Computed values

| Crystal | Symmetry | Functional | Result |
|---|---|---|---|
| tetragonal Sr2MgPd4Ga3 | P-4m2 | DFT-r2SCAN | width of the photon-energy range with hyperbolic dispersion 0.00 eV; absorptive part ε2 of the interband dielectric function averaged from 800 to 2500 nm 37 |
| SrTiF6 | Fm-3m | DFT-HSE06 | computed minimum direct band gap 7.16 eV; computed band gap with SOC 7.13 eV |